First-principles data

CuB2SiO6 (R-3) by r2SCAN meta-GGA → calculated band gap 0.00 eV
C11H14N2O5 (P2_1) by r²SCAN+rVV10 → calculated band gap 3.86 eV
AuPt7 (Fm-3m) by WC → calculated band gap 0.00 eV
Rb3Bi2Cl9 (P321) by HSE06 hybrid DFT → calculated band gap 3.94 eV